Calculations on cubic Ag3PSe4 [P-43m, no. 215] with HSE06 hybrid DFT yield a net magnetic moment μ of 0.00 μB/atom.

Calculations on triclinic SrCaTa3NbSi8O28 [P1, no. 1] with r2SCAN meta-GGA yield a net magnetic moment μ of 0.00 μB/atom.